formula  symmetry  system  functional  DP constant for holes [eV]
CdAs2 (cadmium diarsenide)  P41212  temperature: 300, bands: hse06, carriers: holes, doping: 19  strained cells' levels (r²SCAN, without spin-orbit coupling)  0.9
InAlSb2  P-4m2  -  strained cells' levels (r²SCAN, without spin-orbit coupling)  3.0
NbBr2Cl2  Immm  -  strained cells' levels (r²SCAN, without spin-orbit coupling)  1.2